{"compound": "Ta2CN", "space_group": "P3m1", "method": "PET-MAD-S 1.6 (machine-learned potential)", "volume of the unit cell [Å³]": 54.16, "number of atoms in the cell": 4}
{"compound": "trigonal Hf4PtS6Se4", "space_group": "P3m1, #156", "method": "r2SCAN+D3(BJ)", "volume of the conventional unit cell (15 atoms) [Å³]": 341.4, "volume per atom [Å³]": 22.76}
{"compound": "tetragonal TiMoAgCu2", "space_group": "I4mm, #107", "method": "MACE-MPA-0 (machine-learned potential)", "cell volume V (Z = 2) [Å³]": 149.1}
{"compound": "NiSi", "space_group": "Pmmn", "method": "RPBE", "cell volume (Z = 2) [Å³]": 47.85}
{"compound": "tetragonal Ba2CuCl4I2", "space_group": "I4/mmm, #139", "method": "MACE-MPA-0 (machine-learned potential)", "unit cell volume [Å³]": 642.0, "number of atoms in the cell": 18}
{"compound": "cubic perovskite lead metastannate", "space_group": "Pm-3m, #221", "method": "r2SCAN", "unit cell volume [Å³]": 67.96, "number of formula units Z": 1}
{"compound": "trigonal K2Au3", "space_group": "P3121, #152", "method": "r2SCAN", "cell volume V [Å³]": 403.5, "number of atoms in the cell": 15}
{"compound": "trigonal ScAl3O6", "space_group": "P-3m1, #164", "method": "PBEsol", "unit cell volume [Å³]": 97.34, "number of formula units Z": 1}
{"compound": "trigonal Ca2H3Br", "space_group": "P-3m1, #164", "method": "PBEsol", "volume of the conventional unit cell [Å³]": 86.58, "number of formula units Z": 1}
{"compound": "cubic Co4ZnGa3", "space_group": "Im-3m, #229", "method": "r2SCAN", "volume of the conventional unit cell [Å³]": 187.0, "number of formula units Z": 2}
{"compound": "cubic Pd2MnGa", "space_group": "Fm-3m, #225", "method": "rVV10", "cell volume V [Å³]": 242.4, "number of atoms in the cell": 16, "volume per atom [Å³]": 15.15}
{"compound": "C15 YbIr2", "method": "SCAN", "unit-cell volume [Å³]": 396.5, "number of formula units Z": 8}
{"compound": "tetragonal RuCuZn", "space_group": "P4/nmm, #129", "method": "MS-B86bl", "cell volume [Å³]": 77.67, "number of formula units Z": 2, "volume per atom [Å³]": 12.95}
{"compound": "trigonal Sn3Bi2Se6", "space_group": "P-31m, #162", "method": "MACE-MPA-0 (machine-learned potential)", "volume of the unit cell (Z = 1) [Å³]": 331.5}
{"compound": "trigonal AuAgSn2", "space_group": "P3m1, #156", "method": "PBE", "conventional cell volume [Å³]": 286.2, "number of formula units Z": 3}
{"compound": "InGaNSb", "space_group": "Pmm2", "method": "PET-OMAD-S (machine-learned potential)", "conventional cell volume [Å³]": 83.77, "number of atoms in the cell": 4}
{"compound": "trigonal Ge5Si7", "space_group": "P3m1, #156", "method": "GFN1-xTB (tight binding)", "unit-cell volume [Å³]": 274.9, "number of formula units Z": 1}
{"compound": "Ta3SiTe6", "space_group": "Pnma", "method": "r2SCAN+D4", "volume of the conventional unit cell (Z = 4) [Å³]": 1054}
{"compound": "monoclinic In2GaAlAs4", "space_group": "Cm, #8", "method": "SOGGA11", "cell volume V [Å³]": 410.1, "number of formula units Z": 2, "volume per atom [Å³]": 25.63}
{"compound": "orthorhombic Na2Fe2O5", "space_group": "Pbam, #55", "method": "r2SCAN+U", "conventional cell volume (Z = 2) [Å³]": 202.0}
{"compound": "tetragonal CrPd9Bi2", "space_group": "P4/mmm, #123", "method": "r2SCAN", "conventional cell volume [Å³]": 196.9, "number of atoms in the cell": 12}
{"compound": "tetragonal K3Ga4Al5", "space_group": "I-4m2, #119", "method": "r2SCAN", "cell volume V (Z = 2) [Å³]": 595.2}
{"compound": "GeTe2", "space_group": "R-3m", "method": "optB86b-vdW", "unit cell volume (hexagonal axes) [Å³]": 247.1, "number of formula units Z": 3, "volume per atom [Å³]": 27.46}
{"compound": "rhombohedral Mg2SnGeS6", "space_group": "R3, #146", "method": "rev-vdW-DF2", "volume of the unit cell (hexagonal axes) [Å³]": 603.8, "number of formula units Z": 3, "volume per atom [Å³]": 20.12}
{"compound": "rock-salt LaSb", "space_group": "Fm-3m", "method": "r2SCAN+D4", "unit cell volume (Z = 4) [Å³]": 280.0}
{"compound": "monoclinic Cs3Sc2CrSe6", "space_group": "C2/m, #12", "method": "r2SCAN+rVV10", "cell volume [Å³]": 667.0, "number of atoms in the cell": 24}
{"compound": "tetragonal KAcHfO4", "space_group": "I4mm, #107", "method": "r2SCAN", "unit-cell volume [Å³]": 218.5, "number of atoms in the cell": 14}
{"compound": "cubic BN (boron nitride)", "space_group": "F-43m, #216", "method": "PBEsol", "conventional cell volume (8 atoms) [Å³]": 46.94}
{"compound": "monoclinic NO2 (nitrogen dioxide)", "space_group": "P21, #4", "method": "r2SCAN+rVV10", "volume of the conventional unit cell [Å³]": 141.7, "number of formula units Z": 4, "volume per atom [Å³]": 11.81}
{"compound": "sulvanite Cu3NbS4", "space_group": "P-43m", "method": "PBEsol", "volume of the conventional unit cell (8 atoms) [Å³]": 159.7}
{"compound": "tetragonal Rb3CrF6", "space_group": "I4/mmm, #139", "method": "PBEsol", "cell volume V [Å³]": 382.4, "number of atoms in the cell": 20}
{"compound": "cubic NdVO3", "space_group": "Pm-3m, #221", "method": "r2SCAN", "remark": "doubtful", "unit-cell volume [Å³]": 57.61, "number of formula units Z": 1, "volume per atom [Å³]": 11.52}